Computed values

With LAK, we obtain for BeCs2O2 (space group #12) a direction-averaged hole mass mh (harmonic mean) of 4.523 mₑ.

Calculations on C9H3I2NO2S (space group #15) with rVV10 (remark: doubtful) yield a direction-averaged hole mass mh (harmonic mean) of 4.420 mₑ.

With rVV10, we obtain for C7H6N4O (space group P-1) (remark: doubtful: the cell isn't fully relaxed) a direction-averaged hole mass mh (harmonic mean) of 4.315 mₑ.

With r2SCAN+D3(BJ)-ATM, we obtain for CdK2SiO4 (space group #82) a direction-averaged hole mass mh (harmonic mean) of 4.159 mₑ.

With rVV10, we obtain for Sn6SSeTe4 (space group #156) (remark: doubtful: the gap is so narrow that the bands may be inverted) a direction-averaged hole mass mh (harmonic mean) of 0.152 mₑ.

With DFT (r2SCAN), we obtain for ordered SnZnSe1.5Te0.5 (space group #5) (remark: doubtful: it relaxed to a cell whose proportions differ from the given one's by over 8%) a direction-averaged hole mass mh (harmonic mean) of 0.443 mₑ, a Hill-averaged shear modulus GH of 13.95 GPa, a polycrystalline Young's modulus (Hill) of 35.96 GPa, a Poisson's ratio νH in the Hill approximation of 0.289 and a vL (polycrystal) of 2.932 km/s.

With DFT-PBEsol, we obtain for MgCd4Te5 (space group Imm2) a direction-averaged hole mass mh (harmonic mean) of 0.223 mₑ.

With LAK, we obtain for anticotunnite lithia (at 8 GPa) a direction-averaged hole mass mh (harmonic mean) of 1.571 mₑ.

With r2SCAN+D3(BJ)-ATM, we obtain for InPOTeSe2 (space group #1) a direction-averaged hole mass mh (harmonic mean) of 0.961 mₑ.

With DFT (LDA), we obtain for GaBN2 (space group #51) (remark: doubtful) a direction-averaged hole mass mh (harmonic mean) of 0.785 mₑ.

Calculations on ordered In0.2Ga0.2Al0.6P (space group #160) with DFT (r2SCAN) yield a direction-averaged hole mass mh (harmonic mean) of 0.360 mₑ.

With DFT (LDA), we obtain for BeCdSSe (space group #31) a direction-averaged hole mass mh (harmonic mean) of 0.424 mₑ.